Calculated properties

La3YO6 [R-3] was studied in r2SCAN meta-GGA, where its strain at the best match to Si(111) that keeps its symmetry equals 24.1 %, its smallest cell that fits Si(111) within 2% equals 90 Å², its strain at the best simple match to Si(111) that keeps its symmetry equals 24.1 % and its strain at the best simple match to Si(111) equals 9.4 %.